Ca3NiGa2 in #62 / r²SCAN / plasma frequency: 2.79 eV / rms Fermi velocity: 3.20 ×10⁵ m/s / resistivity times mean free path: 22.3 ×10⁻¹⁶ Ω m² / lowest plasma frequency: 1.64 eV / highest plasma frequency: 4.17 eV / resistivity times mean free path along best axis: 10.8 ×10⁻¹⁶ Ω m²
Zr3Fe2Ga4 in #12 / r²SCAN / plasma frequency: 2.00 eV / rms Fermi velocity: 2.36 ×10⁵ m/s / resistivity times mean free path: 31.5 ×10⁻¹⁶ Ω m² / lowest plasma frequency: 1.78 eV / highest plasma frequency: 2.19 eV / resistivity times mean free path along best axis: 26.7 ×10⁻¹⁶ Ω m²
La2IrZn in P21/m / r²SCAN / plasma frequency: 3.58 eV / rms Fermi velocity: 3.88 ×10⁵ m/s / resistivity times mean free path: 16.0 ×10⁻¹⁶ Ω m² / lowest plasma frequency: 3.11 eV / highest plasma frequency: 4.03 eV / resistivity times mean free path along best axis: 13.0 ×10⁻¹⁶ Ω m²
Ta6Cr5Ru in Immm / r²SCAN / plasma frequency: 5.02 eV / rms Fermi velocity: 4.72 ×10⁵ m/s / resistivity times mean free path: 10.2 ×10⁻¹⁶ Ω m² / lowest plasma frequency: 4.76 eV / highest plasma frequency: 5.48 eV / resistivity times mean free path along best axis: 8.67 ×10⁻¹⁶ Ω m²
Ba2Sr3GaAl5 in #187 / r²SCAN / plasma frequency: 2.27 eV / rms Fermi velocity: 3.01 ×10⁵ m/s / resistivity times mean free path: 32.9 ×10⁻¹⁶ Ω m² / lowest plasma frequency: 2.21 eV / highest plasma frequency: 2.29 eV / resistivity times mean free path along best axis: 32.8 ×10⁻¹⁶ Ω m²
Co2Al3Si in #227 / r²SCAN / plasma frequency: 2.05 eV / rms Fermi velocity: 2.63 ×10⁵ m/s / resistivity times mean free path: 42.3 ×10⁻¹⁶ Ω m²
MgGa2Al6 in #12 / r²SCAN / plasma frequency: 9.16 eV / rms Fermi velocity: 12.3 ×10⁵ m/s / resistivity times mean free path: 7.68 ×10⁻¹⁶ Ω m² / lowest plasma frequency: 8.80 eV / highest plasma frequency: 9.63 eV / resistivity times mean free path along best axis: 6.98 ×10⁻¹⁶ Ω m²
Ni8AlP2 in #71 / r²SCAN / plasma frequency: 3.50 eV / rms Fermi velocity: 3.11 ×10⁵ m/s / resistivity times mean free path: 13.6 ×10⁻¹⁶ Ω m² / lowest plasma frequency: 2.84 eV / highest plasma frequency: 4.24 eV / resistivity times mean free path along best axis: 9.80 ×10⁻¹⁶ Ω m²
NbNiGe2 in #129 / r²SCAN / plasma frequency: 2.65 eV / rms Fermi velocity: 3.25 ×10⁵ m/s / resistivity times mean free path: 24.8 ×10⁻¹⁶ Ω m² / lowest plasma frequency: 1.74 eV / highest plasma frequency: 3.00 eV / resistivity times mean free path along best axis: 20.3 ×10⁻¹⁶ Ω m²
Ce3Th3O11 in #6 / r2SCAN+U / plasma frequency: 0.30 eV / rms Fermi velocity: 0.25 ×10⁵ m/s / resistivity times mean free path: 223 ×10⁻¹⁶ Ω m² / lowest plasma frequency: 0.05 eV / highest plasma frequency: 0.51 eV / resistivity times mean free path along best axis: 82.6 ×10⁻¹⁶ Ω m²
BaMg2PtAl in #123 / r²SCAN / plasma frequency: 2.22 eV / rms Fermi velocity: 4.84 ×10⁵ m/s / resistivity times mean free path: 54.7 ×10⁻¹⁶ Ω m² / lowest plasma frequency: 2.20 eV / highest plasma frequency: 2.24 eV / resistivity times mean free path along best axis: 51.4 ×10⁻¹⁶ Ω m²
Zr2V4Ga3N3 in #15 / r²SCAN / plasma frequency: 1.55 eV / rms Fermi velocity: 1.60 ×10⁵ m/s / resistivity times mean free path: 36.3 ×10⁻¹⁶ Ω m² / lowest plasma frequency: 1.01 eV / highest plasma frequency: 1.78 eV / resistivity times mean free path along best axis: 25.4 ×10⁻¹⁶ Ω m²
Ag2AsS3 in #44 / r²SCAN / plasma frequency: 2.64 eV / rms Fermi velocity: 4.92 ×10⁵ m/s / resistivity times mean free path: 48.7 ×10⁻¹⁶ Ω m² / lowest plasma frequency: 0.40 eV / highest plasma frequency: 4.50 eV / resistivity times mean free path along best axis: 18.2 ×10⁻¹⁶ Ω m²
Zr3Au5 in #123 / r²SCAN / plasma frequency: 2.48 eV / rms Fermi velocity: 3.13 ×10⁵ m/s / resistivity times mean free path: 27.0 ×10⁻¹⁶ Ω m² / lowest plasma frequency: 1.97 eV / highest plasma frequency: 2.70 eV / resistivity times mean free path along best axis: 23.2 ×10⁻¹⁶ Ω m²
LaScPd2Zn2 in #164 / r²SCAN / plasma frequency: 4.35 eV / rms Fermi velocity: 4.35 ×10⁵ m/s / resistivity times mean free path: 12.1 ×10⁻¹⁶ Ω m² / lowest plasma frequency: 3.53 eV / highest plasma frequency: 4.71 eV / resistivity times mean free path along best axis: 10.3 ×10⁻¹⁶ Ω m²
Sm2Zn6Ge3 in #189 / r²SCAN / plasma frequency: 1.91 eV / rms Fermi velocity: 4.35 ×10⁵ m/s / resistivity times mean free path: 63.0 ×10⁻¹⁶ Ω m² / lowest plasma frequency: 1.75 eV / highest plasma frequency: 2.20 eV / resistivity times mean free path along best axis: 49.9 ×10⁻¹⁶ Ω m²